CaF6Rb2V (Fm-3m, no. 225) | r2SCAN+U | mean Bader basin volume (Rb) 24.2 Å³ | mean Bader basin volume (Ca) 11.2 Å³ | mean Bader basin volume (V) 10.1 Å³ | mean Bader basin volume (F) 15.1 Å³
Bi2In6SbSe3 (C2/m, no. 12) | PET-MAD-S 1.6 (machine-learned potential) | elastic Debye temperature 214.9 K
AsIrP (P2_1/c, no. 14), electrons in the conduction band | r2SCAN+SOC (remark: The undoped crystal's own electrons and holes change the coefficient by 10 μV/K or more up to 10¹⁸ per cm³ at 900 K, and the second set's often at heavier doping and lower temperature too. Those values hang on the gap, and on giving electrons and holes the same relaxation time. r2SCAN usually makes a gap too narrow. HSE06 gives these bands a gap of 1.30 eV) | highest power factor over relaxation time (with a coefficient of at least 100 microvolt per K, 300 K) 4.2 ×10¹⁰ W/(m K² s)
Bi2O6Sr (P-31m, no. 162) | r2SCAN | specific heat at 300 K 0.301 J/(g K)
C2MgZr3 (P6_3/mmc, no. 194) | PET-OMat-S (machine-learned potential) | elastic constant C44 32.09 GPa | Poisson's ratio (Hill average) 0.266 | longitudinal speed of sound in a polycrystal 5.872 km/s | transverse speed of sound in a polycrystal 3.316 km/s | elastic Debye temperature 426.3 K
Au2Pd8Sn (C2/m, no. 12) | r2SCAN | mean interband ε2 from 800 to 2500 nm 49
P6_3/mmc sodium antimonide (10-11) on a P-31m calcium metaantimonate (10-12) substrate | r2SCAN+rVV10 | work of separation 1.38 J/m² | shortest distance across 2.20 Å | interface dipole -1.29 eV
WNi7 (Fm-3m), +2.4% uniaxial strain along [111], other dimensions held | HSE06 (remark: doubtful) | net moment 0.15 μB/atom
CoCr3Na3O8 (R-3m, no. 166) | HSE06 | calculated least direct gap 2.12 eV
Ag2GaInO4 (P-3m1, no. 164), at 300 K | r2SCAN | lattice thermal conductivity 13 W/(m K) | isotopically pure lattice thermal conductivity 13 W/(m K) | lattice thermal conductivity in 100 nm grains 8.2 W/(m K) | lattice thermal diffusivity 5.2 mm²/s | isochoric heat capacity 2.53 MJ/(m³ K) | heat capacity weighted anharmonic linewidth percent of frequency 2.4
Cr2MoNb2Ta (Cmmm, no. 65), +1.2% biaxial strain in the (010) plane | CHGNet 0.3.0 (machine-learned potential) | lowest optical phonon at the zone centre (negative if imaginary) 38.26 cm⁻¹
CoNNi2Ti (P4/mmm, no. 123) | PBEsol (remark: doubtful) | net moment 0.12 μB/atom
MgCoSi3 (Cmmm) | r2SCAN | field gradient Vzz (Mg) 1.01 ×10²¹ V/m² | field gradient's asymmetry (Mg) 0.07 | quadrupole coupling size (Mg) 4.84 MHz | highest NQR line (Mg) 1.45 MHz | field gradient Vzz (Co) -2.88 ×10²¹ V/m² | field gradient's asymmetry (Co) 0.27
BeP4PbSnZn (I-4, no. 82) | PET-OMat-S (machine-learned potential) | shear modulus (Hill average) 39.66 GPa | Young's modulus (Hill average) 98.84 GPa | elastic constant C11 100.1 GPa | elastic constant C12 46.34 GPa | elastic constant C13 47.61 GPa | elastic constant C33 101.1 GPa
P4/nmm PrSF (001) on a P4/nmm thorium oxysulfide (001) substrate | r2SCAN+rVV10 | work of separation 1.50 J/m² | shortest distance across 2.88 Å | interface dipole -0.28 eV
Sr3Te2S (I4/mmm) | r2SCAN+rVV10 | gap slope with pressure -74.7 meV/GPa | calculated gap slope with log volume 2.99 eV | calculated least direct gap slope with log volume 2.86 eV | hydrostatic bulk modulus 40.0 GPa